{"formula": "SD-Li2PO2N", "case": "hole-type charge carriers", "xc": "HSE06+SOC", "remark": "The holes are so heavy that they may hop rather than move in bands, which the calculation assumes", "highest power factor over relaxation time (300 K) [×10¹⁰ W/(m K² s)]": 14, "highest power factor over relaxation time (600 K) [×10¹⁰ W/(m K² s)]": 18, "highest power factor over relaxation time (900 K) [×10¹⁰ W/(m K² s)]": 19}
{"formula": "As2Se3 (diarsenic triselenide)", "sg": "R-3m", "case": "hole-type charge carriers", "xc": "HSE06+SOC", "highest power factor over relaxation time (300 K) [×10¹⁰ W/(m K² s)]": 25, "highest power factor over relaxation time (600 K) [×10¹⁰ W/(m K² s)]": 59, "highest power factor over relaxation time (900 K) [×10¹⁰ W/(m K² s)]": 88}
{"formula": "Bi2Pt2O7 (bismuth platinate)", "sg": "Fd-3m", "case": "hole-type charge carriers", "xc": "r2SCAN+SOC", "remark": "The undoped crystal's own electrons and holes change the coefficient by 10 μV/K or more up to 10¹⁸ per cm³ at 600 K and up to 10¹⁹ at 900 K, and the second set's often at heavier doping and lower temperature too. Those values hang on the gap, and on giving electrons and holes the same relaxation time. r2SCAN usually makes a gap too narrow. HSE06 gives these bands a gap of 1.83 eV", "highest power factor over relaxation time (300 K) [×10¹⁰ W/(m K² s)]": 4.4, "highest power factor over relaxation time (600 K) [×10¹⁰ W/(m K² s)]": 12, "highest power factor over relaxation time (900 K) [×10¹⁰ W/(m K² s)]": 22}
{"formula": "ordered Sb2Se1.5S1.5", "sg": "P21/m", "case": "hole-type charge carriers", "xc": "r2SCAN+SOC", "remark": "The undoped crystal's own electrons and holes change the coefficient by 10 μV/K or more up to 10¹⁸ per cm³ at 900 K, and the second set's often at heavier doping and lower temperature too. Those values hang on the gap, and on giving electrons and holes the same relaxation time. r2SCAN usually makes a gap too narrow. HSE06 gives these bands a gap of 1.47 eV", "highest power factor over relaxation time (300 K) [×10¹⁰ W/(m K² s)]": 6.5, "highest power factor over relaxation time (600 K) [×10¹⁰ W/(m K² s)]": 14, "highest power factor over relaxation time (900 K) [×10¹⁰ W/(m K² s)]": 25}
{"formula": "Wadsley–Roth Nb12WO33", "case": "hole-type charge carriers", "xc": "r2SCAN+SOC", "remark": "The holes are so heavy that they may hop rather than move in bands, which the calculation assumes", "highest power factor over relaxation time (300 K) [×10¹⁰ W/(m K² s)]": 4.1, "highest power factor over relaxation time (600 K) [×10¹⁰ W/(m K² s)]": 7.9, "highest power factor over relaxation time (900 K) [×10¹⁰ W/(m K² s)]": 11}
{"formula": "Ag2HgSiSe4", "sg": "I-42m", "case": "hole-type charge carriers", "xc": "HSE06+SOC", "highest power factor over relaxation time (300 K) [×10¹⁰ W/(m K² s)]": 14, "highest power factor over relaxation time (600 K) [×10¹⁰ W/(m K² s)]": 39, "highest power factor over relaxation time (900 K) [×10¹⁰ W/(m K² s)]": 59}
{"formula": "ordered PtTe0.5Se1.5", "sg": "C2/m", "case": "electron transport", "xc": "r2SCAN+SOC", "remark": "The undoped crystal's own electrons and holes change the coefficient by 10 μV/K or more up to 10¹⁹ per cm³ at 300 K, up to 10²⁰ at 600 K and up to 10²⁰ at 900 K, and the second set's often at heavier doping and lower temperature too. Those values hang on the gap, and on giving electrons and holes the same relaxation time. r2SCAN usually makes a gap too narrow. HSE06 gives these bands a gap of 0.30 eV", "highest power factor over relaxation time (300 K) [×10¹⁰ W/(m K² s)]": 14, "highest power factor over relaxation time (600 K) [×10¹⁰ W/(m K² s)]": 41, "highest power factor over relaxation time (900 K) [×10¹⁰ W/(m K² s)]": 61}
{"formula": "SrTe2", "sg": "I4/mcm", "case": "holes", "xc": "r2SCAN+SOC", "remark": "The undoped crystal's own electrons and holes change the coefficient by 10 μV/K or more up to 10¹⁸ per cm³ at 600 K and up to 10¹⁹ at 900 K, and the second set's often at heavier doping and lower temperature too. Those values, of which some even have their sign reversed, hang on the gap, and on giving electrons and holes the same relaxation time. r2SCAN usually makes a gap too narrow. HSE06 gives these bands a gap of 0.84 eV", "highest power factor over relaxation time (300 K) [×10¹⁰ W/(m K² s)]": 3.6, "highest power factor over relaxation time (600 K) [×10¹⁰ W/(m K² s)]": 10, "highest power factor over relaxation time (900 K) [×10¹⁰ W/(m K² s)]": 19}
{"formula": "SrO2 (strontium dioxide)", "sg": "Pnma", "case": "hole-type charge carriers", "xc": "HSE06+SOC", "highest power factor over relaxation time (300 K) [×10¹⁰ W/(m K² s)]": 29, "highest power factor over relaxation time (600 K) [×10¹⁰ W/(m K² s)]": 63, "highest power factor over relaxation time (900 K) [×10¹⁰ W/(m K² s)]": 76}
{"formula": "2H-copper(I) gallium oxide", "sg": "P63/mmc", "case": "hole-type charge carriers", "xc": "r2SCAN+SOC", "remark": "The undoped crystal's own electrons and holes change the coefficient by 10 μV/K or more up to 10¹⁸ per cm³ at 900 K, and the second set's often at heavier doping and lower temperature too. Those values hang on the gap, and on giving electrons and holes the same relaxation time. r2SCAN usually makes a gap too narrow. HSE06 gives these bands a gap of 2.44 eV", "highest power factor over relaxation time (300 K) [×10¹⁰ W/(m K² s)]": 59, "highest power factor over relaxation time (600 K) [×10¹⁰ W/(m K² s)]": 86, "highest power factor over relaxation time (900 K) [×10¹⁰ W/(m K² s)]": 100}
{"formula": "double perovskite La2ZnPtO6", "case": "electron transport", "xc": "r2SCAN+SOC", "highest power factor over relaxation time (300 K) [×10¹⁰ W/(m K² s)]": 14, "highest power factor over relaxation time (600 K) [×10¹⁰ W/(m K² s)]": 34, "highest power factor over relaxation time (900 K) [×10¹⁰ W/(m K² s)]": 49}
{"formula": "C2H3CuN4S", "sg": "P21/c", "case": "electron transport", "xc": "r2SCAN+SOC", "remark": "The electrons are so heavy that they may hop rather than move in bands, which the calculation assumes", "highest power factor over relaxation time (300 K) [×10¹⁰ W/(m K² s)]": 7.6, "highest power factor over relaxation time (600 K) [×10¹⁰ W/(m K² s)]": 9.2, "highest power factor over relaxation time (900 K) [×10¹⁰ W/(m K² s)]": 8.6}
{"formula": "Ba3Ge2N2", "sg": "P21/m", "case": "electron transport", "xc": "HSE06+SOC", "highest power factor over relaxation time (300 K) [×10¹⁰ W/(m K² s)]": 0.19, "highest power factor over relaxation time (600 K) [×10¹⁰ W/(m K² s)]": 0.87, "highest power factor over relaxation time (900 K) [×10¹⁰ W/(m K² s)]": 2.2}
{"formula": "ZnC4N2H4I2", "sg": "P21/m", "case": "electron transport", "xc": "r2SCAN+SOC", "highest power factor over relaxation time (300 K) [×10¹⁰ W/(m K² s)]": 8.4, "highest power factor over relaxation time (600 K) [×10¹⁰ W/(m K² s)]": 11, "highest power factor over relaxation time (900 K) [×10¹⁰ W/(m K² s)]": 10}
{"formula": "Ba2H3Br", "sg": "P-3m1", "case": "hole-type charge carriers", "xc": "HSE06+SOC", "highest power factor over relaxation time (300 K) [×10¹⁰ W/(m K² s)]": 7.2, "highest power factor over relaxation time (600 K) [×10¹⁰ W/(m K² s)]": 14, "highest power factor over relaxation time (900 K) [×10¹⁰ W/(m K² s)]": 20}
{"formula": "Ba3MgSi2O8", "sg": "P-3", "case": "hole-type charge carriers", "xc": "r2SCAN+SOC", "remark": "The holes are so heavy that they may hop rather than move in bands, which the calculation assumes", "highest power factor over relaxation time (300 K) [×10¹⁰ W/(m K² s)]": 8.4, "highest power factor over relaxation time (600 K) [×10¹⁰ W/(m K² s)]": 14, "highest power factor over relaxation time (900 K) [×10¹⁰ W/(m K² s)]": 16}
{"formula": "CaBi2Te4", "sg": "R-3m", "case": "hole-type charge carriers", "xc": "HSE06+SOC", "highest power factor over relaxation time (300 K) [×10¹⁰ W/(m K² s)]": 3.3, "highest power factor over relaxation time (600 K) [×10¹⁰ W/(m K² s)]": 7.1, "highest power factor over relaxation time (900 K) [×10¹⁰ W/(m K² s)]": 10}
{"formula": "double perovskite Sr2LaBiO6", "case": "electron transport", "xc": "HSE06+SOC", "highest power factor over relaxation time (300 K) [×10¹⁰ W/(m K² s)]": 7.1, "highest power factor over relaxation time (600 K) [×10¹⁰ W/(m K² s)]": 22, "highest power factor over relaxation time (900 K) [×10¹⁰ W/(m K² s)]": 38}
{"formula": "LaAg2BiS4", "sg": "P2/m", "case": "holes", "xc": "HSE06+SOC", "highest power factor over relaxation time (300 K) [×10¹⁰ W/(m K² s)]": 26, "highest power factor over relaxation time (600 K) [×10¹⁰ W/(m K² s)]": 61, "highest power factor over relaxation time (900 K) [×10¹⁰ W/(m K² s)]": 86}
{"formula": "In2(CN2)3", "sg": "R-3c", "case": "hole-type charge carriers", "xc": "r2SCAN+SOC", "highest power factor over relaxation time (300 K) [×10¹⁰ W/(m K² s)]": 18, "highest power factor over relaxation time (600 K) [×10¹⁰ W/(m K² s)]": 29, "highest power factor over relaxation time (900 K) [×10¹⁰ W/(m K² s)]": 33}
{"formula": "Sr2PtO3", "sg": "Immm", "case": "holes", "xc": "HSE06+SOC", "highest power factor over relaxation time (300 K) [×10¹⁰ W/(m K² s)]": 36, "highest power factor over relaxation time (600 K) [×10¹⁰ W/(m K² s)]": 55, "highest power factor over relaxation time (900 K) [×10¹⁰ W/(m K² s)]": 66}
{"formula": "AgAlTeS", "sg": "I212121", "case": "electron transport", "xc": "r2SCAN+SOC", "highest power factor over relaxation time (300 K) [×10¹⁰ W/(m K² s)]": 1.9, "highest power factor over relaxation time (600 K) [×10¹⁰ W/(m K² s)]": 5.3, "highest power factor over relaxation time (900 K) [×10¹⁰ W/(m K² s)]": 9.6}
{"formula": "BaSe3 (barium triselenide)", "sg": "P-421m", "case": "electron transport", "xc": "HSE06+SOC", "highest power factor over relaxation time (300 K) [×10¹⁰ W/(m K² s)]": 9.7, "highest power factor over relaxation time (600 K) [×10¹⁰ W/(m K² s)]": 28, "highest power factor over relaxation time (900 K) [×10¹⁰ W/(m K² s)]": 47}
{"formula": "AlB2-type zirconium boride", "case": "electron transport", "xc": "HSE06+SOC", "highest power factor over relaxation time (300 K) [×10¹⁰ W/(m K² s)]": 4.7, "highest power factor over relaxation time (600 K) [×10¹⁰ W/(m K² s)]": 19, "highest power factor over relaxation time (900 K) [×10¹⁰ W/(m K² s)]": 40}